Calculated properties

formula	space group	case	functional	remark	net moment [μB per atom]
lanthanum nickel oxide (La4Ni2O9)	P4_2/nnm	-	r²SCAN	-	0.00
copper manganese arsenide (CuMnAs)	P4/nmm	(001) in-plane biaxial strain of -1%	HSE12	not the ground state; doubtful: it relaxed to a cell whose proportions differ from the given one's by over 8%	1.64
K3SrEu2O6	C2/m	-	r²SCAN	-	0.92
intermetallic K2Zr2W13Bi2	P4/nmm	-	r2SCAN+rVV10	-	0.00
silver copper chloride (Ag2Cu3Cl8)	C2/m	-	r2SCAN+U	-	0.00
TcRhAl2	Fm-3m	-	r²SCAN	the magnetic order is undecided	0.00
B2 NiMn	-	-0.8% [110] uniaxial strain	HSE06	-	2.50
thallium manganese chloride (Tl2MnCl6)	Fm-3m	-	vdW-DF-cx	-	0.33
lithium plutonium tin chloride (LiPuSnCl6)	P-31c	-	r2SCAN+rVV10	-	0.56
barium cerium technetium oxide (Ba2CeTcO6)	Fm-3m	-	r²SCAN	-	0.00
iron cobalt silicide (Fe4CoSi)	P4/mmm	-	r²SCAN	-	0.00
Ra2BiAmO6	C2/m	-	r²SCAN	-	0.00
lutetium zinc oxide (Lu2Zn2O5)	Pc	-	r²SCAN	-	0.00
GdRh2In	P4/mmm	-	r²SCAN	-	1.76
barium lanthanum gallium oxide (BaLaGaO4)	P2_12_12_1	-	HSE06	-	0.00
FeO	P42/mmc	-	r2SCANh	-	0.00
neodymium copper oxide (Nd4Cu5O11)	C2/m	-	r²SCAN	4f moments left out	0.00
rubidium silver fluoride (Rb7Ag8F24)	Pm-3m	-	r²SCAN	-	0.00
intermetallic MoCrPt14	P4/mmm	-	r²SCAN	-	0.00
ZrNbFe4	F-43m	-	r²SCAN	-	1.26
K2EuSiSe5	P2_1/c	-	r2SCAN+D4	-	0.78
chromium germanide (Cr5Ge)	P-3m1	-	r²SCAN	-	0.33
thorium mercury telluride (Th2HgTe)	Fm-3m	-	r2SCAN+rVV10	-	0.00
Rb2MnBrCl5	I4mm	-	r2SCAN+U+rVV10	-	0.00
aluminum ruthenium oxide (AlRuO4)	I4_1md	-	r²SCAN	-	0.00
C16H32N6NiO14	P-1	-	r2SCAN+rVV10	-	0.03
intermetallic TiW	Fd-3m	-	r²SCAN	-	0.42
europium ruthenium arsenide (EuRu2As2)	-	(101)-oriented slab, slab thickness of about 8 Å	HSE06	-	1.57
ErSeF	P4/nmm	-	HSE06	-	0.97
CrBi4Te7	C2/m	-0.8% biaxial strain in the (010) plane	r²SCAN	-	0.33
intermetallic CoPd7	Fm-3m	-	r²SCAN	doubtful	0.57
zirconium ruthenium boride (ZrRuB2)	Pnma	-	r²SCAN	-	0.00